RbNp₃O₉ (rubidium neptunium oxide) (P1, triclinic) by r²SCAN+U -> energy above hull 35 meV/atom, density 6.74 g/cm³
BeF₁₂Sb₂ (P1, triclinic) by r²SCAN+rVV10 -> energy above hull 0.0 meV/atom, cohesive energy 4.00 eV/atom, density 4.26 g/cm³, formation energy with spin-orbit coupling -2.657 eV/atom
Li2CeNpF8 (I-4) by r²SCAN+U -> energy above hull 43 meV/atom, density 5.60 g/cm³
calcium zirconium selenide (Pnma, orthorhombic) by r²SCAN+rVV10 -> energy above hull 65 meV/atom, cohesive energy 5.07 eV/atom, density 4.97 g/cm³
ErNaO₈S₂ (P2₁/m, monoclinic) by r2SCAN (remark: 4f levels left out) -> energy above hull 0.0 meV/atom, density 4.23 g/cm³; vs expt.: ErNaO8S2 (phase not stated): density = 4.16 g/cm³ (X-ray density)
ordered Cs₂.₅Li₀.₅Sb (P6₃/mmc, hexagonal) by r²SCAN+rVV10 -> energy above hull 31 meV/atom, cohesive energy 1.97 eV/atom, density 3.84 g/cm³, formation energy with spin-orbit coupling -0.581 eV/atom
C₁₅H₁₉CuN₃O₂ (P-1, triclinic) by r²SCAN+rVV10 -> energy above hull 210 meV/atom, cohesive energy 4.72 eV/atom, density 1.65 g/cm³
Sn₂VF₈ (tin vanadium fluoride) (C2/m, monoclinic) by r²SCAN+U+rVV10 -> energy above hull 101 meV/atom, density 4.42 g/cm³, formation energy with spin-orbit coupling -2.681 eV/atom
CsAuPaS₃ (cesium gold protactinium sulfide) (Cmcm, orthorhombic) by r²SCAN+rVV10 -> energy above hull 114 meV/atom, cohesive energy 4.87 eV/atom, density 6.61 g/cm³, formation energy with spin-orbit coupling -1.417 eV/atom
MgFeF4 (C2/c) by r²SCAN+U -> energy above hull 53 meV/atom, density 3.86 g/cm³
BaLa2O4 (C2/c) by r2SCAN -> energy above hull 68 meV/atom, cohesive energy 6.40 eV/atom, density 5.71 g/cm³
BiGaO₆Te (P-31c, trigonal) by r2SCAN -> energy above hull 0.0 meV/atom, cohesive energy 4.20 eV/atom, density 7.21 g/cm³, formation energy with spin-orbit coupling -1.418 eV/atom
Nb₃O₂₄P₆V (P1, triclinic) by r²SCAN+U -> energy above hull 0.0 meV/atom, density 3.11 g/cm³
antimonselite (antimony(III) selenide) by r²SCAN+rVV10 -> energy above hull 0.0 meV/atom, cohesive energy 3.03 eV/atom, density 5.74 g/cm³, formation energy with spin-orbit coupling -0.281 eV/atom; vs expt.: cohesive energy = 2.82 eV per atom (heats of formation), density = 5.81 g/cm³ (orthorhombic), formation enthalpy = -128.7 kJ/mol (298.15 K, weighted average of two determinations, calorimetry)
Al₃ITe₃ (Pnma, orthorhombic) by r²SCAN+rVV10 -> energy above hull 0.0 meV/atom, cohesive energy 3.43 eV/atom, density 4.25 g/cm³, formation energy with spin-orbit coupling -0.535 eV/atom
SrHf₁₅O₃₁ (strontium hafnium oxide) (P1, triclinic) by r2SCAN -> energy above hull 69 meV/atom, cohesive energy 7.66 eV/atom, density 9.59 g/cm³, formation energy with spin-orbit coupling -3.712 eV/atom
SrHgO₂ (strontium mercury oxide) (R-3m, rhombohedral) by r2SCAN -> energy above hull 0.0 meV/atom, cohesive energy 3.84 eV/atom, density 6.58 g/cm³, formation energy with spin-orbit coupling -1.864 eV/atom
CeClO₄P (C2/m, monoclinic) by r2SCAN -> energy above hull 0.0 meV/atom, cohesive energy 5.70 eV/atom, density 4.23 g/cm³
Na₂LaCeSe₄ (sodium lanthanum cerium selenide) (P2/m, monoclinic) by r²SCAN+rVV10 -> energy above hull 0.0 meV/atom, cohesive energy 4.69 eV/atom, density 4.80 g/cm³
C9H21Cl2N3OPt (P-1) by r²SCAN+rVV10 -> energy above hull 121 meV/atom, cohesive energy 4.21 eV/atom, density 2.23 g/cm³, formation energy with spin-orbit coupling -0.304 eV/atom
Se₂Sr₃Te (P-3m1, trigonal) by r²SCAN+rVV10 -> energy above hull 15 meV/atom, cohesive energy 4.55 eV/atom, density 4.67 g/cm³, formation energy with spin-orbit coupling -2.254 eV/atom
Cs₂CrH₅ (cesium chromium hydride) (P4/mmm, tetragonal) by r2SCAN -> energy above hull 10 meV/atom, cohesive energy 2.29 eV/atom, density 3.21 g/cm³
CrNiO₅P (C2/c, monoclinic) by r²SCAN+U -> energy above hull 0.0 meV/atom, density 4.31 g/cm³
CaCl₂H₂Rb₂ (I4/mmm, tetragonal) by r²SCAN+rVV10 -> energy above hull 58 meV/atom, cohesive energy 3.14 eV/atom, density 2.71 g/cm³